- SrIr4Ge6 (I-42m): r2SCAN field gradient Vzz (Sr) 9.84 ×10²¹ V/m², field gradient's asymmetry (Sr) 0.00, quadrupole coupling size (Sr) 72.6 MHz, highest NQR line (Sr) 12.1 MHz
- Ba2Mn(HPO4)2(H2PO4)2 (P21/c): r²SCAN+U field gradient Vzz (Ba) -7.03 ×10²¹ V/m², field gradient's asymmetry (Ba) 0.90, quadrupole coupling size (Ba) 40.1 MHz, highest NQR line (Ba) 22.6 MHz, field gradient Vzz (Mn) -2.56 ×10²¹ V/m², field gradient's asymmetry (Mn) 0.23
- Nb4AuC2O (P-6m2): r2SCAN field gradient Vzz (C) 0.25 ×10²¹ V/m², field gradient's asymmetry (C) 0.00, field gradient Vzz (O) 1.21 ×10²¹ V/m², field gradient's asymmetry (O) 0.00, quadrupole coupling size (O) 0.750 MHz, highest NQR line (O) 0.225 MHz
- MgZr5In3 (P63/mcm): r2SCAN field gradient Vzz (Mg) -0.31 ×10²¹ V/m², field gradient's asymmetry (Mg) 0.00, quadrupole coupling size (Mg) 1.47 MHz, highest NQR line (Mg) 0.442 MHz, field gradient Vzz (In) -5.96 ×10²¹ V/m², field gradient's asymmetry (In) 0.75
- Sr2MgReN4 (P21/m): r2SCAN field gradient Vzz (Mg) 0.47 ×10²¹ V/m², field gradient's asymmetry (Mg) 0.34, quadrupole coupling size (Mg) 2.27 MHz, highest NQR line (Mg) 0.667 MHz, field gradient Vzz (Re) -14.5 ×10²¹ V/m², field gradient's asymmetry (Re) 0.85
- La2Ni3Sn5 (Ibam): r2SCAN field gradient Vzz (La) 1.78 ×10²¹ V/m², field gradient's asymmetry (La) 0.49, quadrupole coupling size (La) 8.88 MHz, highest NQR line (La) 1.86 MHz
- RbSnSbSe3 (P21/m): r²SCAN+rVV10 field gradient Vzz (Rb) -3.64 ×10²¹ V/m², field gradient's asymmetry (Rb) 0.47, quadrupole coupling size (Rb) 11.7 MHz, highest NQR line (Rb) 6.09 MHz, field gradient Vzz (Sn) -11.1 ×10²¹ V/m², field gradient's asymmetry (Sn) 0.06
- BaPdP (P21/c): r²SCAN+rVV10 field gradient Vzz (Ba) -4.63 ×10²¹ V/m², field gradient's asymmetry (Ba) 0.38, quadrupole coupling size (Ba) 26.4 MHz, highest NQR line (Ba) 13.5 MHz, field gradient Vzz (P) 3.78 ×10²¹ V/m², field gradient's asymmetry (P) 0.83
- K6CoS4 (P63mc): r²SCAN+rVV10 field gradient Vzz (Co) -0.63 ×10²¹ V/m², field gradient's asymmetry (Co) 0.00, quadrupole coupling size (Co) 6.35 MHz, highest NQR line (Co) 1.36 MHz
- BaYCuSe3 (Cmcm): r²SCAN+rVV10 field gradient Vzz (Cu) -1.02 ×10²¹ V/m², field gradient's asymmetry (Cu) 0.68, quadrupole coupling size (Cu) 5.42 MHz, highest NQR line (Cu) 2.91 MHz
- ordered BaSe0.2S0.8 (Immm): r²SCAN+rVV10 field gradient Vzz (Se) -1.22 ×10²¹ V/m², field gradient's asymmetry (Se) 0.77
- Ni2Bi3Te (C2/m): r2SCAN field gradient Vzz (Te) 23.6 ×10²¹ V/m², field gradient's asymmetry (Te) 0.35
- Hf2Pd9Ag (P4/mmm): r2SCAN field gradient Vzz (Hf) -0.62 ×10²¹ V/m², field gradient's asymmetry (Hf) 0.00, quadrupole coupling size (Hf) 50.2 MHz, highest NQR line (Hf) 10.7 MHz, field gradient Vzz (Ag) 1.92 ×10²¹ V/m², field gradient's asymmetry (Ag) 0.00
- TiPd5Pt6 (Immm): r2SCAN field gradient Vzz (Ti) -1.03 ×10²¹ V/m², field gradient's asymmetry (Ti) 0.68, quadrupole coupling size (Ti) 6.17 MHz, highest NQR line (Ti) 1.26 MHz
- MnZn4Po5 (I-4): r²SCAN+rVV10 field gradient Vzz (Mn) -0.135 ×10²¹ V/m², field gradient's asymmetry (Mn) 0.00, quadrupole coupling size (Mn) 1.07 MHz, highest NQR line (Mn) 0.322 MHz, field gradient Vzz (Zn) -0.26 ×10²¹ V/m², field gradient's asymmetry (Zn) 0.51
- Ta2MnFe3 (P63/mmc): r2SCAN field gradient Vzz (Ta) 3.59 ×10²¹ V/m², field gradient's asymmetry (Ta) 0.00, quadrupole coupling size (Ta) 275 MHz, highest NQR line (Ta) 58.9 MHz, field gradient Vzz (Mn) -1.31 ×10²¹ V/m², field gradient's asymmetry (Mn) 0.00
- BaLa4Ag5 (P4/mmm): r2SCAN field gradient Vzz (Ba) -7.58 ×10²¹ V/m², field gradient's asymmetry (Ba) 0.00, quadrupole coupling size (Ba) 43.2 MHz, highest NQR line (Ba) 21.6 MHz
- Ba2Ca3Al3Ge4 (P-62m): r2SCAN field gradient Vzz (Ba) 0.74 ×10²¹ V/m², field gradient's asymmetry (Ba) 0.00, quadrupole coupling size (Ba) 4.21 MHz, highest NQR line (Ba) 2.11 MHz, field gradient Vzz (Ca) -0.66 ×10²¹ V/m², field gradient's asymmetry (Ca) 0.04
- Mg2Cu3Ge (P63/mmc): r2SCAN field gradient Vzz (Mg) -0.74 ×10²¹ V/m², field gradient's asymmetry (Mg) 0.00, quadrupole coupling size (Mg) 3.54 MHz, highest NQR line (Mg) 1.06 MHz, field gradient Vzz (Cu) -3.52 ×10²¹ V/m², field gradient's asymmetry (Cu) 0.21
- K2LiGaSb2 (Ibam): r²SCAN+rVV10 field gradient Vzz (Sb) -22.5 ×10²¹ V/m², field gradient's asymmetry (Sb) 0.15, quadrupole coupling size (Sb) 296 MHz, highest NQR line (Sb) 88.4 MHz
- Sr3Nb2O8 (R-3m): r2SCAN field gradient Vzz (Nb) 0.42 ×10²¹ V/m², field gradient's asymmetry (Nb) 0.00, quadrupole coupling size (Nb) 3.26 MHz, highest NQR line (Nb) 0.543 MHz
- Cd4PoSe3 (Pmm2): r²SCAN+rVV10 field gradient Vzz (Po) -17.3 ×10²¹ V/m², field gradient's asymmetry (Po) 0.74
- La2RhIr3Sn4 (P-4m2): r2SCAN field gradient Vzz (La) 6.15 ×10²¹ V/m², field gradient's asymmetry (La) 0.18, quadrupole coupling size (La) 30.6 MHz, highest NQR line (La) 6.54 MHz, field gradient's asymmetry (Rh) 0.00
- YPd2B (P6222): r2SCAN field gradient Vzz (Y) 3.79 ×10²¹ V/m², field gradient's asymmetry (Y) 0.47, field gradient Vzz (Pd) 5.49 ×10²¹ V/m², field gradient's asymmetry (Pd) 0.24, quadrupole coupling size (Pd) 87.6 MHz, highest NQR line (Pd) 26.0 MHz
- RbUSbO6 (Imma): r2SCAN field gradient Vzz (Sb) -6.02 ×10²¹ V/m², field gradient's asymmetry (Sb) 0.12, quadrupole coupling size (Sb) 79.1 MHz, highest NQR line (Sb) 23.7 MHz
- CaPt7Sb2P2 (I4/mmm): r2SCAN field gradient Vzz (Ca) -0.89 ×10²¹ V/m², field gradient's asymmetry (Ca) 0.00, quadrupole coupling size (Ca) 0.876 MHz, highest NQR line (Ca) 0.188 MHz, field gradient Vzz (Sb) -13.1 ×10²¹ V/m², field gradient's asymmetry (Sb) 0.00
- Bi2N2Se3 (P-1): r²SCAN+rVV10 field gradient Vzz (Bi) -16.9 ×10²¹ V/m², field gradient's asymmetry (Bi) 0.05, quadrupole coupling size (Bi) 172 MHz, highest NQR line (Bi) 28.7 MHz, field gradient Vzz (N) -11.1 ×10²¹ V/m², field gradient's asymmetry (N) 0.07
- Ni8N (Fm-3m): r2SCAN field gradient Vzz (N) 0.00 ×10²¹ V/m²
- YZn2In2 (I4/mmm): r2SCAN field gradient Vzz (In) -7.94 ×10²¹ V/m², field gradient's asymmetry (In) 0.00, quadrupole coupling size (In) 148 MHz, highest NQR line (In) 24.7 MHz
- Zr9C4O2 (P-3c1): r2SCAN field gradient Vzz (O) -0.54 ×10²¹ V/m², field gradient's asymmetry (O) 0.00, quadrupole coupling size (O) 0.336 MHz, highest NQR line (O) 0.101 MHz
- NaTl3Cl6 (P21/c): r²SCAN+rVV10 field gradient Vzz (Na) -0.157 ×10²¹ V/m², field gradient's asymmetry (Na) 0.76, quadrupole coupling size (Na) 0.395 MHz, highest NQR line (Na) 0.215 MHz
- Bi3AlMo2O12 (C2/c): r2SCAN field gradient Vzz (Al) 1.91 ×10²¹ V/m², field gradient's asymmetry (Al) 0.33, quadrupole coupling size (Al) 6.78 MHz, highest NQR line (Al) 1.99 MHz, field gradient Vzz (Mo) 6.41 ×10²¹ V/m², field gradient's asymmetry (Mo) 0.27